Calculations on GdCu3(OH)6Cl3 (P-3m1, No. 164) with r2SCAN+U yield an avg. Bader charge (Gd) of 2.26 e, an avg. Bader charge (Cu) of 1.24 e, an avg. Bader charge (O) of -1.23 e, an avg. Bader charge (H) of 0.61 e and an avg. Bader charge (Cl) of -0.75 e. With r2SCAN+rVV10, we obtain for MgCdGeCl6 (P4_2nm, No. 102) an avg. Bader charge (Mg) of 1.74 e, an avg. Bader charge (Cd) of 1.25 e, an avg. Bader charge (Ge) of 1.22 e and an avg. Bader charge (Cl) of -0.70 e. With r2SCAN meta-GGA, we obtain for CrNiRuGa (F-43m, No. 216) an avg. Bader charge (Cr) of 0.84 e, an avg. Bader charge (Ni) of -0.32 e, an avg. Bader charge (Ru) of -0.85 e and an avg. Bader charge (Ga) of 0.33 e. With r2SCAN meta-GGA, we obtain for LaAgAl6 (P4/mmm) an avg. Bader charge (La) of 1.39 e and an avg. Bader charge (Ag) of -2.36 e.